Computed values

crystal; space group; case; theory; remark; result
FeMgSc2; P4/mmm, No. 123; -; r2SCAN meta-GGA; -; D(E) averaged from about 0.2 eV below to about 0.2 eV above E_F 0.328 states/eV per atom
IrRu3; P6_3/mmc, No. 194; -; DFT (PBEsol); -; D(E) averaged from about 0.2 eV below to about 0.2 eV above E_F 0.850 states/eV per atom
Al5CoCu2Ni2; P4mm, No. 99; (110) facet, 8.2 Å slab; DFT (PBEsol); -; "D(E) averaged from about 0.2 eV below to about 0.2 eV above E_F 0.451 states/eV per atom; max. atomic spin moment m_s 0.000 Bohr magnetons"
Al3Ru; C2/c, No. 15; -; DFT (PBEsol); -; D(E) averaged from about 0.2 eV below to about 0.2 eV above E_F 0.696 states/eV per atom
Au4Al; C2/m; on the lattice of Zn4Al; r2SCAN meta-GGA; -; D(E) averaged from about 0.2 eV below to about 0.2 eV above E_F 0.241 states/eV per atom
Fe6HfSn6; P6/mmm, No. 191; (10-11) facet, 4.1 Å slab; r2SCAN meta-GGA; not the ground state; "D(E) averaged from about 0.2 eV below to about 0.2 eV above E_F 0.389 states/eV per atom; spin polarisation in the vicinity of the Fermi level -5.10 %; max. atomic spin moment m_s 2.994 Bohr magnetons"
PSc; P-6m2, No. 187; uniaxial strain ∥ [11-20]: -3%; rSCAN; -; D(E) averaged from about 0.2 eV below to about 0.2 eV above E_F 0.084 states/eV per atom
Y3Rh2Au3; P-62m; (10-10) surface, 18.5 Å film; DFT (PBEsol); -; D(E) averaged from about 0.2 eV below to about 0.2 eV above E_F 0.452 states/eV per atom
delta-AuSn; P6_3/mmc, No. 194; uniaxial strain ∥ [1-100]: +2%; HSE06 hybrid DFT; -; "D(E) averaged from about 0.2 eV below to about 0.2 eV above E_F 0.317 states/eV per atom; mean Fermi speed 11.51 10⁵ m/s; strain energy 0.284 meV/atom; axial stress under uniaxial loading (tensile positive) 0.547 GPa"
MnPd5; P-62m, No. 189; +2.25% [1-100]/[11-20] shear strain; HSE06 hybrid DFT; not the ground state; "D(E) averaged from about 0.2 eV below to about 0.2 eV above E_F 0.521 states/eV per atom; spin polarisation in the vicinity of the Fermi level -59.28 %; max. atomic spin moment m_s 4.496 Bohr magnetons; strain energy 1.186 meV/atom; shear stress τ 1.110 GPa"
AgLaSi; I4_1md, No. 109; in the LaZnSi lattice; optB88-vdW; -; D(E) averaged from about 0.2 eV below to about 0.2 eV above E_F 0.784 states/eV per atom
C2TiV; -; (11-20)-oriented film, slab thickness of about 7 Å, indexed in the ordered cell, V atoms nearest the surface replaced with Ta; HSE06 hybrid DFT; -; D(E) averaged from about 0.2 eV below to about 0.2 eV above E_F 0.284 states/eV per atom